Computed values

| Formula | Space group | Case | Functional | Remark | Result |
|---|---|---|---|---|---|
| AgPd4 | R-3m | - | DFT-PBEsol | - | calculated band gap 0.0 eV |
| Y2AlGe3 | Pnma | neutral Y vacancy, site 4c at 0.17 0.25 0.41, Y-rich | DFT-r2SCAN | - | unrelaxed formation energy 3.14 eV |
| YTiHfIr2 | I-4m2 | - | DFT-PBEsol | - | density of states within about 0.2 eV of the Fermi level 0.910 states/eV per atom; shear modulus (Hill average) 33.89 GPa; Young's modulus (Hill average) 94.67 GPa; elastic constant C11 180.7 GPa; elastic constant C12 137.4 GPa; elastic constant C13 128.7 GPa |
| NbSr3LiO6 | R-3c | - | DFT-r2SCAN | - | elastic constant (C11) 187 GPa; elastic constant (C12) 81.7 GPa; elastic constant (C13) 48.3 GPa; elastic constant (C33) 185 GPa; elastic constant (C44) 44.0 GPa; elastic constant (C14) -5.8 GPa |
| TlV3O12Se2 | P6_3 | - | r2SCAN+rVV10 | - | vibrational free energy (50 K) 72 meV/atom; vibrational free energy (100 K) 70 meV/atom; vibrational free energy (200 K) 59 meV/atom; vibrational free energy (298 K) 41 meV/atom; vibrational free energy (600 K) -48 meV/atom; vibrational free energy (1000 K) -221 meV/atom |
| FePbCs2Br6 | Immm | - | DFT-HSE06 | - | calculated band gap 3.3 eV |
| BiY3O3 | C2/m | electron carriers | HSE06 with spin–orbit coupling | - | Seebeck coefficient at 600 K (doping 1e+18 per cm³) -69 μV/K; Seebeck coefficient at 600 K (doping 1e+19 per cm³) -522 μV/K; Seebeck coefficient at 600 K (doping 1e+20 per cm³) -337 μV/K; Seebeck coefficient at 600 K (doping 1e+21 per cm³) -136 μV/K |
| amorphous Si64Al27Ca9 oxynitride with 23% N | - | - | r2SCAN+rVV10 | a learned potential made the glass | electronic dielectric constant 2.77; static dielectric constant 7.01 |
| SnHgK2Se4 | I-42m | +1.5% biaxial strain parallel to (001) | DFT-PBEsol | - | lowest optical phonon at the zone centre (negative if imaginary) 36.41 cm⁻¹ |
| NiZr6Si2 | P-62m | - | DFT-r2SCAN | - | colour CIELAB (L*) 79; colour CIELAB (a*) -5; colour CIELAB (b*) 5; colour CIELAB (C*) 7 |
| HfZr2NiRh2Al3 | Amm2 | - | DFT-r2SCAN | - | energy of formation -0.8 eV per atom |
| Fr2AgCmF6 | Fm-3m | - | DFT-r2SCAN | - | mean electron mass 0.41 electron masses |
| Os2B3 | P6_3/mmc | - | DFT-r2SCAN | metallic, and in good metals electrons carry most of the heat | electronic thermal conductivity by Wiedemann Franz at 300 K 74 W/(m K); bulk over shear modulus 1.63; longitudinal sound speed 6.72 km/s; transverse sound speed 3.90 km/s; mean sound speed 4.33 km/s; Debye temperature 608 K; minimum lattice thermal conductivity 1.8 W/(m K) |
| Ag3SbF12 | P-1 | - | PBEsol+U | - | electronic permittivity 4.13; ionic permittivity 2.48; refractive index 2.03; birefringence 0.527; reflectance below the gap 0.116; electronic polarisability 29.2 Å³ per formula unit |
| L11 PtCu | R-3m | at 600 K | DFT-r2SCAN | - | frequency below which heat is carried (50%) 72 cm-1; frequency below which heat is carried (90%) 140 cm-1 |
| La2O6Se | C2/c | - | DFT-r2SCAN | without LO-TO splitting | top optical phonon 883 cm⁻¹ |
| Ga5Y9S21 | R3 | - | DFT-r2SCAN | - | density 4.07 g/cm³; energy above competing phases 28 meV/atom; cohesive energy 5.05 eV/atom |
| Mn7Ge | Fm-3m | - | DFT-HSE06 | doubtful: it includes the strain energy of another functional's geometry | energy of formation 0.2 eV per atom |
| Ag3Co4 | R-3m | - | SevenNet-l3i5 (machine-learned potential) | - | elastic constant C44 43.86 GPa; Poisson's ratio (Hill average) 0.354; longitudinal speed of sound in a polycrystal 4.825 km/s; transverse speed of sound in a polycrystal 2.296 km/s; elastic Debye temperature 318.9 K |
| GaIn3P4 | P-43m | phosphorus 2p core state, reference: CoP, in space group 62 | DFT-r2SCAN | - | binding energy from the valence band top 127.68 eV; binding energy shift -1.82 eV; initial state part of the shift -2.15 eV; screening part of the shift 0.33 eV |
| ZrErSb | I4/mmm | (101) facet, Sb-terminated, with Zr beneath | DFT-r2SCAN | - | work function 4.3 eV |
| Ag2EuSiS4 | I222 | - | r2SCAN with spin–orbit coupling | - | spin magnetisation 0.47 T |
| Ta7LuO19 | P-6c2 | - | DFT-r2SCAN | - | static permittivity 41 |
| Sr2AgGe | Fm-3m | - | DFT-r2SCAN | - | permittivity at 633 nm (ε1) 0.66; permittivity at 633 nm (ε2) 16 |